First-principles data

Calculations on a random substitutional alloy of Y0.25Pr0.75VO3 in Pnma with r2SCAN+U yield a mean sizes of spin moments in atomic spheres without 4f moments (V) of 1.51 μB.